Calculated properties

WMn₂Zn (P4/mmm, #123)
functional: PET-OMat-S (machine-learned potential)
incompressibility: 114 GPa

Sc₃FeIn₃Ge₂ (P31m, #157), neutral In-on-Sc antisite defect, 27-atom cell, from the pure elements
functional: HSE06
remark: doubtful: it includes the strain energy of another functional's geometry
E_form: 2.53 eV

α-Mn₂O₃ (Pbca, #61)
functional: r2SCAN+U
nearest-neighbour Mn–O distance: 1.88 Å

Sb₄Se₃S₃ (Pmc2₁, #26), S-on-Sb antisite defect, site 2b at 0.5 0.21 0.62
functional: HSE06
remark: further charges may be stable
transition level (+1/-1) above Ev: 0.71 eV
transition level (+1/-1) below Ec: 0.79 eV

anti-CdI2-type Ti₂O
functional: r2SCAN
Ti 3d electron count per atom (filled states): 2.8
DOS-weighted average of E − EF over occupied Ti 3d states: -1.93 eV
O 2p electron count per atom (filled states): 5.0
DOS-weighted average of E − EF over occupied O 2p states: -7.44 eV

Ca₂ZnBiSb (Pmmn, #59)
functional: r2SCAN+rVV10
nearest-neighbour Zn–Sb distance: 2.59 Å
nearest-neighbour Zn–Bi distance: 2.72 Å
nearest-neighbour Ca–Sb distance: 3.17 Å

PuRhGa (P-62m, #189)
functional: PBEsol
remark: not the ground state
D(E) averaged from about 0.2 eV below to about 0.2 eV above EF: 2.458 states/eV per atom
DOS spin polarization near EF: 70.36 %
largest atomic spin magnetic moment: 4.665 μB

Ti4IrN2 (Cmcm), 193Ir Mössbauer spectrum
functional: r2SCAN
Ir Mössbauer shift δ (w.r.t. Ir metal): 2.31 mm/s

Nb₆FeGa₂ (P-62m, #189)
functional: r2SCAN
remark: metallic, and in good metals electrons carry most of the heat
Pugh ratio (K/G): 2.11
longitudinal sound velocity vL: 5.80 km/s
shear sound velocity: 3.13 km/s
average sound speed v_avg: 3.49 km/s
Debye characteristic temperature: 407 K
minimum lattice thermal conductivity: 1.0 W/mK

Y3Rh8Ga (Cm), neutral Rh vacancy (site 1 of 4), 36-atom cell
functional: r2SCAN
D(E) averaged from about 0.4 eV below to about 0.4 eV above EF: 0.817 states/eV per atom

BiP₂O₆F (P2₁/c, #14)
functional: r2SCAN+rVV10
average volume per atom: 12.9 Å^3/atom

F-43m BeS(110) on P42/mnm TiO2(100)
functional: r2SCAN+rVV10 with HSE06 band edges
valence band step from TiO₂ to BeS: 1.59 eV
conduction band step from TiO₂ to BeS: 2.29 eV

LuSc₃(BO₃)₄ (P-1, #2)
functional: r2SCAN
Vzz(Lu): -12.0 ×10²¹ V/m²
electric field gradient asymmetry η at the lutetium nucleus: 0.22
Lu quadrupolar coupling constant CQ (absolute value): 1010 MHz
highest NQR transition frequency for Lu: 215 MHz

ScMo₂O₆ (P2₁, #4), (10-1) surface
functional: r2SCAN+U
cation-site H₂O adsorption energy: -1.37 eV
cation-site NH₃ adsorption energy: -1.59 eV
E_ads(H₂O) − E_ads(NH₃) on a metal or metalloid ion: 0.22 eV

Ca₂Pd₂Ag₃ (C2/m, #12)
functional: r2SCAN
partial DOS of Ca 3d states at EF per eV and Ca atom: 0.29
partial DOS of Pd 4d states at EF per eV and Pd atom: 0.15
partial DOS of Ag 4d states at EF per eV and Ag atom: 0.034

ZrTiSe₄ (P2/m, #10), Ge incorporated on the Se sublattice (next to 2 Ti and 1 Zr), 1 in 16
functional: optB86b-vdW
remark: doubtful: it includes the strain energy of another functional's geometry
energy of substitution: 2.66 eV

ZrCu₂Zn (Fm-3m, #225)
functional: r2SCAN
electronic DOS at the Fermi energy: 0.31 per eV per atom

NaBaLaI₆ (P3, #143)
functional: PBEsol
lowest optical phonon frequency at Γ (imaginary shown as negative): 40.87 cm^-1
relative permittivity εr (electronic contribution, averaged over directions): 5.092
direction-averaged n(0): 2.257
refractive index difference ne − no: 0.064

B3 BeTe, CB electrons
functional: r2SCAN + SOC
Seebeck coefficient (1e+18 cm⁻³ doping, 900 K): -648 μV K⁻¹
Seebeck coefficient (1e+19 cm⁻³ doping, 900 K): -450 μV K⁻¹
Seebeck coefficient (1e+20 cm⁻³ doping, 900 K): -258 μV K⁻¹
Seebeck coefficient (1e+21 cm⁻³ doping, 900 K): -105 μV K⁻¹

Na₂CuAuTe₂ (P-6m2, #187)
functional: r2SCAN+rVV10
real permittivity ε′ at 633 nm: 8.1
imaginary dielectric function ε2(633 nm): 3.3

SrRh₂B₂ (I4/mmm, #139)
functional: r2SCAN
stiffness coefficient c11: 267 GPa
stiffness coefficient c12: 107 GPa
stiffness coefficient c13: 31.7 GPa
stiffness coefficient c33: 125 GPa
stiffness coefficient c44: 35.5 GPa
stiffness coefficient c66: 143 GPa

ZrTe₄ (P2₁/m, #11)
functional: HSE06
computed minimum direct band gap: 0.63 eV

ZnP₄ (P4₁2₁2, #92), CB electrons
functional: r2SCAN + SOC
remark: The undoped crystal's own electrons and holes change the coefficient by 10 μV/K or more up to 10¹⁸ per cm³ at 900 K, and the second set's often at heavier doping and lower temperature too. Those values hang on the gap, and on giving electrons and holes the same relaxation time. r2SCAN usually makes a gap too narrow. HSE06 gives these bands a gap of 1.55 eV
Seebeck coefficient (1e+18 cm⁻³ doping, 600 K): -714 μV K⁻¹
Seebeck coefficient (1e+19 cm⁻³ doping, 600 K): -516 μV K⁻¹
Seebeck coefficient (1e+20 cm⁻³ doping, 600 K): -320 μV K⁻¹
Seebeck coefficient (1e+21 cm⁻³ doping, 600 K): -141 μV K⁻¹

α-HgS
functional: r2SCAN+rVV10
energy above the hull (EAH): 0.0 meV per atom
cohesive energy of the solid: 2.15 eV per atom
volumetric mass density: 8.11 g/cm3
SOC-corrected formation energy: -0.249 eV per atom
experimental value: density = 8.09 g/cm³ (vermilion), formation enthalpy = -13.9 kcal/mol (cinnabar, red form); HgS (phase not stated): cohesive energy = 391 kJ/mol (heats of formation)

ZrCoP (Pnma, #62)
functional: r2SCAN
ε″ (interband, 3 eV): 17
ε″ (interband, 5 eV): 10

MgZn₃Si₄O₁₂ (C2, #5)
functional: HSE12s
computed Eg: 5.99 eV

Cu2MgSiTe3S (Cm)
functional: r2SCAN
remark: signs depend on the cell's orientation
SHG coefficient d32: 68.3 pm/V
SHG coefficient d31: -37.1 pm/V
SHG coefficient d33: 29.4 pm/V
SHG coefficient d13: -13.9 pm/V
SHG coefficient d12: -12.2 pm/V
SHG coefficient d11: -6.74 pm/V

β-Al₁.₂₅In₀.₂₅Ga₀.₅O₃/β-(AlₓGa₁₋ₓ)₂O₃ (x = 0.625) heterostructure, (010) orientation, at the in-plane lattice constant of β-Al₀.₇₅In₀.₂₅GaO₃
functional: a dielectric-dependent hybrid + SOC
conduction band step from β-Al₁.₂₅In₀.₂₅Ga₀.₅O₃ to β-Al₁.₂₅Ga₀.₇₅O₃: 0.537 eV
computed Eg(β-Al₁.₂₅In₀.₂₅Ga₀.₅O₃): 5.93 eV
computed Eg(β-Al₁.₂₅Ga₀.₇₅O₃): 6.40 eV

CaRe₃(OH)₃S₄·3H₂O (P-3, #147)
functional: r2SCAN+rVV10
Vzz(Ca): -0.27 ×10²¹ V/m²
electric field gradient asymmetry η at the calcium nucleus: 0.00
Ca quadrupolar coupling constant CQ (absolute value): 0.264 MHz
highest NQR transition frequency for Ca: 0.057 MHz
Vzz(Re): -11.5 ×10²¹ V/m²
electric field gradient asymmetry η at the rhenium nucleus: 0.20

AlNbO₄ (C2/m, #12)
functional: r2SCAN
electron density-of-states effective mass: 2.2 m₀
effective conduction band density of states (300 K): 8.3e+19 per cm³
energy separation between the two lowest conduction bands: 0.03 eV
hole eff. mass: 8.6 m₀
density-of-states mass md* for holes: 9.0 m₀
effective density of states at the valence band edge at 300 K: 6.8e+20 per cm³

La₃MgGaSe₇ (P6₃, #173)
functional: r2SCAN + SOC
spin-orbit splitting energy Δ0 of the valence band: 0.42 eV
spin splitting of the valence band: 9 meV
α (VB spin splitting): 0.18 eV Å
conduction-band spin splitting: 11 meV

NaTlCu2F8 (I422)
functional: r2SCAN+U
magnetic moment: 0.00 μ_B/atom